First-principles data

| formula | space group | functional | result |
|---|---|---|---|
| ZrTaSnSe6 | P3m1, #156 | r2SCAN+D3(BJ) | cell volume V 220.8 Å³; number of formula units Z 1 |
| Hf2Ag3B3 | P-3m1, #164 | DFT (r2SCAN) | cell volume V (Z = 10) 1101 Å³; volume per atom 13.76 Å³ |
| CdSbP | P1, #1 | MACE-MPA-0 (machine-learned potential) | cell volume V (Z = 2) 167.5 Å³; volume per atom 27.91 Å³ |
| CsMgTlCl6 | P312, #149 | hybrid DFT (HSE06) | cell volume V 303.3 Å³; number of atoms in the cell 9 |